DFT results

r²SCAN run on YSc2Zn6 in P6/mmm finished: volume-normalised absorption cross-section of a small spherical particle in water over 400–700 nm = 25 μm²/μm³, volume-normalised absorption cross-section of a small spherical particle in water over 700–1350 nm = 6.4 μm²/μm³
r²SCAN+rVV10 with HSE06 band edges run on 2D heterostructure PtSSe/Mo0.75W0.25S2 finished: conduction band step from Mo0.75W0.25S2 to PtSSe = 0.153 eV